First-principles data

Cl2K2ORb2 (I4/mmm) by r2SCAN+rVV10 -> hull distance 23 meV/atom, cohesive energy per atom 3.08 eV/atom, mass density 2.65 g/cc
Cl7Cs3U (Cm) by r2SCAN+U -> hull distance 51 meV/atom, mass density 3.47 g/cc
C14H11FN2O3 (Cc) by r2SCAN+rVV10 -> hull distance 335 meV/atom, cohesive energy per atom 5.11 eV/atom, mass density 1.60 g/cc
Ni5O15Sr6 (R32) by r2SCAN+U -> hull distance 9 meV/atom, mass density 5.46 g/cc
BiCrO6Pa (P-31c) by r2SCAN -> hull distance 151 meV/atom, cohesive energy per atom 5.72 eV/atom, mass density 7.86 g/cc, formation energy with SOC -2.428 eV/atom
Li4Pa3PuSe8 (R-3m) by r2SCAN -> hull distance 29 meV/atom, cohesive energy per atom 4.63 eV/atom, mass density 7.03 g/cc, formation energy with SOC -1.556 eV/atom
RbK2BiSe3 (P213) by r2SCAN+rVV10 -> hull distance 0.0 meV/atom, cohesive energy per atom 3.04 eV/atom, mass density 4.27 g/cc, formation energy with SOC -1.112 eV/atom
AgB3F12 (R3c) by r2SCAN -> hull distance 55 meV/atom, cohesive energy per atom 4.48 eV/atom, mass density 2.88 g/cc
OsOCl4 (P21/c) by r2SCAN+rVV10 -> hull distance 23 meV/atom, cohesive energy per atom 3.49 eV/atom, mass density 4.10 g/cc, formation energy with SOC -0.708 eV/atom
Hg3Ni3O8Pd (C2/m) by r2SCAN+U -> hull distance 49 meV/atom, mass density 8.79 g/cc, formation energy with SOC -0.766 eV/atom
Rb2NaTlCl6 (P21/c) by r2SCAN+rVV10 -> hull distance 0.0 meV/atom, cohesive energy per atom 3.08 eV/atom, mass density 3.58 g/cc, formation energy with SOC -1.774 eV/atom
K3PaGe2O8 (P-3m1) by r2SCAN -> hull distance 42 meV/atom, cohesive energy per atom 5.22 eV/atom, mass density 4.54 g/cc, formation energy with SOC -2.410 eV/atom
marrite (AgAsPbS3) by r2SCAN -> hull distance 0.0 meV/atom, cohesive energy per atom 3.25 eV/atom, mass density 5.69 g/cc, formation energy with SOC -0.304 eV/atom; vs measured: density 5.822 g/cm³ (marrite, X-ray density)
Ba2Cu3FO6Y (Pmmm) by r2SCAN+U -> hull distance 64 meV/atom, mass density 6.23 g/cc
BrO2Ta (Cmcm) by r2SCAN+rVV10 -> hull distance 0.0 meV/atom, cohesive energy per atom 6.41 eV/atom, mass density 7.11 g/cc, formation energy with SOC -2.524 eV/atom
Cl5Cs2HgNa (Cmc21) by r2SCAN+rVV10 -> hull distance 61 meV/atom, cohesive energy per atom 2.88 eV/atom, mass density 3.83 g/cc, formation energy with SOC -1.770 eV/atom
Tl2CoI4 (P21/m) by r2SCAN+U+rVV10 -> hull distance 0.0 meV/atom, mass density 5.99 g/cc, formation energy with SOC -0.475 eV/atom
Ni3Mn2W(PO4)6 (P1) by r2SCAN+U -> hull distance 110 meV/atom, mass density 3.93 g/cc
CaMnO6Te (P312) by r2SCAN+U -> hull distance 0.0 meV/atom, mass density 4.74 g/cc, formation energy with SOC -2.045 eV/atom
Cl5Cs2MoS (I4mm) by r2SCAN+U+rVV10 -> hull distance 121 meV/atom, mass density 3.61 g/cc
CuF6HgK2 (I4/m) by r2SCAN+U -> hull distance 13 meV/atom, mass density 4.94 g/cc, formation energy with SOC -2.285 eV/atom
LiRbTe3Th (Cmcm) by r2SCAN+rVV10 -> hull distance 0.0 meV/atom, cohesive energy per atom 4.13 eV/atom, mass density 5.54 g/cc, formation energy with SOC -1.407 eV/atom
Cl2InTl (Amm2) by r2SCAN+rVV10 -> hull distance 27 meV/atom, cohesive energy per atom 3.01 eV/atom, mass density 5.61 g/cc, formation energy with SOC -1.059 eV/atom
Hg4S6Si (Cc) by r2SCAN -> hull distance 13 meV/atom, cohesive energy per atom 2.57 eV/atom, mass density 6.47 g/cc, formation energy with SOC -0.376 eV/atom; vs measured: density 6.67 g/cm³ (monoclinic)
F4NaPu (P4/mmm) by r2SCAN+U -> hull distance 7 meV/atom, mass density 6.58 g/cc
Cs2Bi2PaTe6 (C2/m) by r2SCAN+rVV10 -> hull distance 19 meV/atom, cohesive energy per atom 3.42 eV/atom, mass density 5.86 g/cc, formation energy with SOC -0.779 eV/atom
Au2O4Sr (I41/a) by r2SCAN -> hull distance 0.0 meV/atom, cohesive energy per atom 4.10 eV/atom, mass density 9.22 g/cc, formation energy with SOC -1.271 eV/atom
F4Zr (I41/amd) by r2SCAN -> hull distance 49 meV/atom, cohesive energy per atom 5.84 eV/atom, mass density 4.59 g/cc; vs measured: F4Zr (C2/c): cohesive energy 5.85 eV per atom (heats of formation), density 4.5 g/cm³
Ir2Te4Zn (Fd-3m) by r2SCAN+rVV10 -> hull distance 48 meV/atom, cohesive energy per atom 4.17 eV/atom, mass density 9.10 g/cc, formation energy with SOC -0.305 eV/atom
Ba2BiScO5 (Cmc21) by r2SCAN -> hull distance 99 meV/atom, cohesive energy per atom 5.40 eV/atom, mass density 6.61 g/cc, formation energy with SOC -2.619 eV/atom
Cs2BaPu2O7 (I4/mmm) by r2SCAN -> hull distance 0.0 meV/atom, cohesive energy per atom 5.32 eV/atom, mass density 7.39 g/cc, formation energy with SOC -2.893 eV/atom
Cl6CsIn2Tl3 (C2/m) by r2SCAN+rVV10 -> hull distance 51 meV/atom, cohesive energy per atom 3.06 eV/atom, mass density 5.64 g/cc, formation energy with SOC -1.265 eV/atom